DFT results

Compound  Space group  Method  Remark  Total spin moment [μB per formula unit]
NpCuPO  P4/nmm  PBEsol+SOC  other calculations of this phase find no net moment  2.68
NaGaSe2S2  P1, #1  r2SCAN+rVV10  -  0.00
Cu15Si4-type Li15Ge4  -  r2SCAN  -  0.00
mercury cadmium sulfide HgCd3S4  C2/m, #12  r2SCAN+rVV10  -  0.00